Simulation summary

r2SCAN+rVV10 gives triclinic TcH<sub>3</sub>C<sub>2</sub>O<sub>2</sub>Cl<sub>2</sub> (space group P-1, triclinic) a Pugh's ratio B/G of 1.49, a longitudinal sound velocity v<sub>L</sub> of 3.07 km/s, a sound velocity v<sub>T</sub> (shear mode) of 1.83 km/s, an average sound velocity of 2.03 km/s, a T<sub>Debye</sub> of 254 K and a minimum lattice thermal conductivity of 0.67 W/(m K).
DFT-r2SCAN gives tetragonal Ti-Zn-In compound Ti<sub>5</sub>Zn<sub>2</sub>In (space group I4/mmm, tetragonal) (remark: metallic, and in good metals electrons carry most of the heat) a Pugh's ratio B/G of 1.88, a longitudinal sound velocity v<sub>L</sub> of 5.62 km/s, a sound velocity v<sub>T</sub> (shear mode) of 3.13 km/s, an average sound velocity of 3.49 km/s, a T<sub>Debye</sub> of 405 K and a minimum lattice thermal conductivity of 1.0 W/(m K).
r2SCAN+rVV10 predicts that monoclinic CuSbTe (space group C2/m, monoclinic) has a Pugh's ratio B/G of 2.02, a longitudinal sound velocity v<sub>L</sub> of 2.65 km/s, a sound velocity v<sub>T</sub> (shear mode) of 1.45 km/s, an average sound velocity of 1.61 km/s, a T<sub>Debye</sub> of 158 K and a minimum lattice thermal conductivity of 0.34 W/(m K).
DFT-r2SCAN gives monoclinic K<sub>2</sub>Ti<sub>2</sub>O<sub>5</sub> (potassium dititanate) (space group C2/m, monoclinic) a Pugh's ratio B/G of 2.08, a longitudinal sound velocity v<sub>L</sub> of 6.14 km/s, a sound velocity v<sub>T</sub> (shear mode) of 3.32 km/s, an average sound velocity of 3.71 km/s, a T<sub>Debye</sub> of 442 K and a minimum lattice thermal conductivity of 1.1 W/(m K).
r2SCAN+rVV10 gives cubic K3Sb (space group Fm-3m) a Pugh's ratio B/G of 1.82, a longitudinal sound velocity v<sub>L</sub> of 3.21 km/s, a sound velocity v<sub>T</sub> (shear mode) of 1.81 km/s, an average sound velocity of 2.01 km/s, a T<sub>Debye</sub> of 180 K and a minimum lattice thermal conductivity of 0.34 W/(m K).
DFT-r2SCAN predicts that Mg5MnAu6 (space group Immm) (remark: metallic, and in good metals electrons carry most of the heat) has a Pugh's ratio B/G of 2.70, a longitudinal sound velocity v<sub>L</sub> of 3.63 km/s, a sound velocity v<sub>T</sub> (shear mode) of 1.81 km/s, an average sound velocity of 2.03 km/s, a T<sub>Debye</sub> of 233 K and a minimum lattice thermal conductivity of 0.60 W/(m K).
r2SCAN+rVV10 gives C3H3F3LiNO3S (space group P21/c, no. 14) a Pugh's ratio B/G of 1.80, a longitudinal sound velocity v<sub>L</sub> of 3.46 km/s, a sound velocity v<sub>T</sub> (shear mode) of 1.96 km/s, an average sound velocity of 2.18 km/s, a T<sub>Debye</sub> of 285 K and a minimum lattice thermal conductivity of 0.80 W/(m K).
DFT-r2SCAN predicts that Sr2CuSn3 (space group Fmmm) (remark: metallic, and in good metals electrons carry most of the heat) has a Pugh's ratio B/G of 1.53, a longitudinal sound velocity v<sub>L</sub> of 3.88 km/s, a sound velocity v<sub>T</sub> (shear mode) of 2.29 km/s, an average sound velocity of 2.54 km/s, a T<sub>Debye</sub> of 244 K and a minimum lattice thermal conductivity of 0.49 W/(m K).
DFT-r2SCAN predicts that tetragonal magnesium platinum antimonide (MgPt<sub>7</sub>Sb<sub>2</sub>) (space group I4/mmm, tetragonal) (remark: metallic, and in good metals electrons carry most of the heat) has a Pugh's ratio B/G of 2.91, a longitudinal sound velocity v<sub>L</sub> of 4.16 km/s, a sound velocity v<sub>T</sub> (shear mode) of 2.02 km/s, an average sound velocity of 2.27 km/s, a T<sub>Debye</sub> of 259 K and a minimum lattice thermal conductivity of 0.67 W/(m K).
DFT-r2SCAN gives Ca3Zn4Ge2 (space group C2/m) (remark: metallic, and in good metals electrons carry most of the heat) a Pugh's ratio B/G of 1.33, a longitudinal sound velocity v<sub>L</sub> of 4.76 km/s, a sound velocity v<sub>T</sub> (shear mode) of 2.91 km/s, an average sound velocity of 3.22 km/s, a T<sub>Debye</sub> of 345 K and a minimum lattice thermal conductivity of 0.77 W/(m K).
r2SCAN+rVV10 predicts that PtSe2 (space group R-3m) has a Pugh's ratio B/G of 1.84, a longitudinal sound velocity v<sub>L</sub> of 2.93 km/s, a sound velocity v<sub>T</sub> (shear mode) of 1.65 km/s, an average sound velocity of 1.83 km/s, a T<sub>Debye</sub> of 195 K and a minimum lattice thermal conductivity of 0.44 W/(m K).
DFT-r2SCAN predicts that monoclinic CsPrP<sub>4</sub>O<sub>12</sub> (space group P2<sub>1</sub>, monoclinic) has a Pugh's ratio B/G of 1.76, a longitudinal sound velocity v<sub>L</sub> of 5.06 km/s, a sound velocity v<sub>T</sub> (shear mode) of 2.87 km/s, an average sound velocity of 3.20 km/s, a T<sub>Debye</sub> of 376 K and a minimum lattice thermal conductivity of 0.94 W/(m K).
r2SCAN+rVV10 predicts that monoclinic C<sub>8</sub>H<sub>18</sub>N<sub>3</sub>S<sub>3</sub>V (space group P2<sub>1</sub>, monoclinic) has a Pugh's ratio B/G of 1.83, a longitudinal sound velocity v<sub>L</sub> of 3.72 km/s, a sound velocity v<sub>T</sub> (shear mode) of 2.09 km/s, an average sound velocity of 2.33 km/s, a T<sub>Debye</sub> of 328 K and a minimum lattice thermal conductivity of 0.98 W/(m K).
DFT-r2SCAN gives Mg5In5Sn2 (space group C2/m) (remark: metallic, and in good metals electrons carry most of the heat) a Pugh's ratio B/G of 3.33, a longitudinal sound velocity v<sub>L</sub> of 3.48 km/s, a sound velocity v<sub>T</sub> (shear mode) of 1.61 km/s, an average sound velocity of 1.82 km/s, a T<sub>Debye</sub> of 188 K and a minimum lattice thermal conductivity of 0.45 W/(m K).
r2SCAN+rVV10 gives tetragonal barium tin arsenide (Ba<sub>4</sub>SnAs<sub>4</sub>) (space group P4<sub>2</sub>/nmc, tetragonal) a Pugh's ratio B/G of 2.06, a longitudinal sound velocity v<sub>L</sub> of 3.58 km/s, a sound velocity v<sub>T</sub> (shear mode) of 1.94 km/s, an average sound velocity of 2.17 km/s, a T<sub>Debye</sub> of 197 K and a minimum lattice thermal conductivity of 0.39 W/(m K).
DFT-r2SCAN gives Nb5GeB2 (space group I4/mcm) (remark: metallic, and in good metals electrons carry most of the heat) a Pugh's ratio B/G of 1.48, a longitudinal sound velocity v<sub>L</sub> of 7.23 km/s, a sound velocity v<sub>T</sub> (shear mode) of 4.31 km/s, an average sound velocity of 4.77 km/s, a T<sub>Debye</sub> of 584 K and a minimum lattice thermal conductivity of 1.5 W/(m K).
DFT-r2SCAN predicts that monoclinic Ca-Ag-Zn compound Ca<sub>3</sub>AgZn (space group P2<sub>1</sub>/m, monoclinic) (remark: metallic, and in good metals electrons carry most of the heat) has a Pugh's ratio B/G of 2.43, a longitudinal sound velocity v<sub>L</sub> of 3.77 km/s, a sound velocity v<sub>T</sub> (shear mode) of 1.94 km/s, an average sound velocity of 2.18 km/s, a T<sub>Debye</sub> of 210 K and a minimum lattice thermal conductivity of 0.45 W/(m K).
DFT-r2SCAN gives monoclinic Sc-Ga-Al compound Sc<sub>3</sub>Ga<sub>3</sub>Al (space group C2/m, monoclinic) (remark: metallic, and in good metals electrons carry most of the heat) a Pugh's ratio B/G of 1.60, a longitudinal sound velocity v<sub>L</sub> of 5.87 km/s, a sound velocity v<sub>T</sub> (shear mode) of 3.43 km/s, an average sound velocity of 3.81 km/s, a T<sub>Debye</sub> of 424 K and a minimum lattice thermal conductivity of 0.99 W/(m K).
DFT-r2SCAN gives tetragonal Ba-Mg-In compound Ba<sub>4</sub>MgIn<sub>3</sub> (space group P4/mmm, tetragonal) (remark: metallic, and in good metals electrons carry most of the heat) a Pugh's ratio B/G of 1.48, a longitudinal sound velocity v<sub>L</sub> of 2.90 km/s, a sound velocity v<sub>T</sub> (shear mode) of 1.73 km/s, an average sound velocity of 1.92 km/s, a T<sub>Debye</sub> of 168 K and a minimum lattice thermal conductivity of 0.31 W/(m K).
DFT-r2SCAN gives orthorhombic Li<sub>2</sub>VO<sub>2</sub>(PO<sub>4</sub>) (space group Pna2<sub>1</sub>, orthorhombic) a Pugh's ratio B/G of 1.55, a longitudinal sound velocity v<sub>L</sub> of 6.39 km/s, a sound velocity v<sub>T</sub> (shear mode) of 3.77 km/s, an average sound velocity of 4.17 km/s, a T<sub>Debye</sub> of 574 K and a minimum lattice thermal conductivity of 1.7 W/(m K).
r2SCAN+U gives monoclinic magnesium manganese vanadium oxide (MgMnV<sub>4</sub>O<sub>12</sub>) (space group C2, monoclinic) a Pugh's ratio B/G of 1.84, a longitudinal sound velocity v<sub>L</sub> of 5.55 km/s, a sound velocity v<sub>T</sub> (shear mode) of 3.12 km/s, an average sound velocity of 3.47 km/s, a T<sub>Debye</sub> of 431 K and a minimum lattice thermal conductivity of 1.1 W/(m K).
DFT-r2SCAN gives orthorhombic strontium gold germanide (Sr<sub>2</sub>Au<sub>3</sub>Ge) (space group Pmm2, orthorhombic) (remark: metallic, and in good metals electrons carry most of the heat) a Pugh's ratio B/G of 2.39, a longitudinal sound velocity v<sub>L</sub> of 3.14 km/s, a sound velocity v<sub>T</sub> (shear mode) of 1.63 km/s, an average sound velocity of 1.82 km/s, a T<sub>Debye</sub> of 185 K and a minimum lattice thermal conductivity of 0.42 W/(m K).
DFT-r2SCAN predicts that rhombohedral Y<sub>8</sub>As<sub>3</sub>Se<sub>5</sub> (space group R-3m, rhombohedral) (remark: metallic, and in good metals electrons carry most of the heat) has a Pugh's ratio B/G of 1.60, a longitudinal sound velocity v<sub>L</sub> of 5.09 km/s, a sound velocity v<sub>T</sub> (shear mode) of 2.97 km/s, an average sound velocity of 3.30 km/s, a T<sub>Debye</sub> of 339 K and a minimum lattice thermal conductivity of 0.73 W/(m K).
r2SCAN+rVV10 gives orthorhombic SrCuScTe<sub>2</sub>Se (space group Cmcm, orthorhombic) a Pugh's ratio B/G of 1.65, a longitudinal sound velocity v<sub>L</sub> of 4.09 km/s, a sound velocity v<sub>T</sub> (shear mode) of 2.37 km/s, an average sound velocity of 2.63 km/s, a T<sub>Debye</sub> of 266 K and a minimum lattice thermal conductivity of 0.57 W/(m K).